Calculated properties

compound, method, remark, barrier height Φ_Bn [eV], barrier height Φ_Bp [eV]
hexagonal Zn(0001)/antifluorite K2Te(111) stack, r2SCAN+rVV10 with HSE06 band edges, this method failed a lab check: a barrier's change between two metals on one substrate, 1.04, 1.74